Calculated properties

* F₆NiZn₂ (space group C2/m): r2SCAN+U density of states effective mass for electrons 19 m₀, conduction band effective density of states Nc at room temperature 2.1e+21 cm^-3, energy of the next same-spin conduction band above the lowest conduction band 0.00 eV, hole effective mass mh* 4.0 m₀, density-of-states mass md* for holes 15 m₀, effective valence band density of states (300 K) 1.4e+21 cm^-3
* Cl₅Gd₃O₆Si₂ (space group C2/m): DFT (r2SCAN) density of states effective mass for electrons 25 m₀, conduction band effective density of states Nc at room temperature 3.2e+21 cm^-3, energy of the next same-spin conduction band above the lowest conduction band 0.01 eV, hole effective mass mh* 5.8 m₀, density-of-states mass md* for holes 6.0 m₀, effective valence band density of states (300 K) 3.7e+20 cm^-3
* CoMnO₃ (space group C2/m): r2SCAN+U density of states effective mass for electrons 2.6 m₀, conduction band effective density of states Nc at room temperature 1e+20 cm^-3, energy of the next same-spin conduction band above the lowest conduction band 0.00 eV, opposite-spin CB edge relative to the overall CB minimum 0.88 eV, hole effective mass mh* 4.1 m₀, density-of-states mass md* for holes 4.4 m₀
* K2PtIn2O6 (space group C2/m): DFT (r2SCAN) density of states effective mass for electrons 0.44 m₀, conduction band effective density of states Nc at room temperature 7.4e+18 cm^-3, gap to the next-higher conduction band 0.54 eV, hole effective mass mh* 3.5 m₀, density-of-states mass md* for holes 4.7 m₀, effective valence band density of states (300 K) 2.6e+20 cm^-3
* 3c-Fe₇Se₈: DFT (r2SCAN) density of states effective mass for electrons 1.7 m₀, conduction band effective density of states Nc at room temperature 5.5e+19 cm^-3, energy of the next same-spin conduction band above the lowest conduction band 0.00 eV, opposite-spin CB edge relative to the overall CB minimum 0.13 eV, hole effective mass mh* 2.5 m₀, density-of-states mass md* for holes 4.0 m₀
* RbLiPbCl6 (space group P312): r2SCAN+rVV10 density of states effective mass for electrons 1.3 m₀, conduction band effective density of states Nc at room temperature 3.7e+19 cm^-3, gap to the next-higher conduction band 4.85 eV, hole effective mass mh* 8.9 m₀, density-of-states mass md* for holes 25 m₀, effective valence band density of states (300 K) 3.1e+21 cm^-3
* Cu2CdSiTe2S2 (space group C2): DFT (r2SCAN) density of states effective mass for electrons 0.16 m₀, conduction band effective density of states Nc at room temperature 1.6e+18 cm^-3, gap to the next-higher conduction band 0.68 eV, hole effective mass mh* 0.51 m₀, density-of-states mass md* for holes 0.75 m₀, effective valence band density of states (300 K) 1.6e+19 cm^-3
* Ba3TeO6 (space group R-3): DFT (r2SCAN) density of states effective mass for electrons 0.57 m₀, conduction band effective density of states Nc at room temperature 1.1e+19 cm^-3, gap to the next-higher conduction band 1.22 eV, hole effective mass mh* 3.0 m₀, density-of-states mass md* for holes 6.4 m₀, effective valence band density of states (300 K) 4.1e+20 cm^-3
* Cl₈NaPb₂Pu (space group P2/m): r2SCAN+rVV10 density of states effective mass for electrons 9.8 m₀, conduction band effective density of states Nc at room temperature 7.7e+20 cm^-3, energy of the next same-spin conduction band above the lowest conduction band 0.02 eV, opposite-spin CB edge relative to the overall CB minimum 1.48 eV, density-of-states mass md* for holes 21 m₀, effective valence band density of states (300 K) 2.4e+21 cm^-3
* Ti3SBr7 (space group P3m1): r2SCAN+U+rVV10 density of states effective mass for electrons 2.3 m₀, conduction band effective density of states Nc at room temperature 8.7e+19 cm^-3, energy of the next same-spin conduction band above the lowest conduction band 0.26 eV, opposite-spin CB edge relative to the overall CB minimum 0.72 eV, hole effective mass mh* 5.7 m₀, density-of-states mass md* for holes 5.3 m₀
* CaGeP₂ (space group C2/c): DFT (r2SCAN) density of states effective mass for electrons 1.1 m₀, conduction band effective density of states Nc at room temperature 2.8e+19 cm^-3, gap to the next-higher conduction band 0.00 eV, hole effective mass mh* 1.7 m₀, density-of-states mass md* for holes 3.2 m₀, effective valence band density of states (300 K) 1.4e+20 cm^-3
* F₈FeLi₆ (space group Immm): r2SCAN+U density of states effective mass for electrons 39 m₀, conduction band effective density of states Nc at room temperature 6e+21 cm^-3, energy of the next same-spin conduction band above the lowest conduction band 0.10 eV, density-of-states mass md* for holes 25 m₀, effective valence band density of states (300 K) 3.2e+21 cm^-3, valence-band separation Ev1 − Ev2 within the VBM spin channel 1.39 eV